First-principles data

Ni2P5O15 in P2/c; r2SCAN+U; μ_0M_s: 0.22 T; spin polarization P at the Fermi energy: -100 %
Fe<sub>5</sub>IrRh<sub>4</sub> in P4/mmm; DFT (r2SCAN); μ_0M_s: 1.92 T; spin polarization P at the Fermi energy: -82 %
Na3MnSb2Se6 in C2/m; DFT (r2SCAN); μ_0M_s: 0.17 T; spin polarization P at the Fermi energy: 40 %
Cl<sub>8</sub>Na<sub>5</sub>Ti in Cmmm; r2SCAN+U+rVV10; μ_0M_s: 0.035 T
Mn<sub>2</sub>SiTa in Fm-3m; DFT (r2SCAN); μ_0M_s: 0.24 T; spin polarization P at the Fermi energy: -100 %
BaCrF<sub>6</sub>In in P3m1; r2SCAN+U; μ_0M_s: 0.26 T
CoNi<sub>2</sub> in C2/m; DFT (r2SCAN); μ_0M_s: 1.20 T; spin polarization P at the Fermi energy: -73 %
YSc2HfS6 in R3; DFT (r2SCAN); μ_0M_s: 0.047 T; spin polarization P at the Fermi energy: 39 %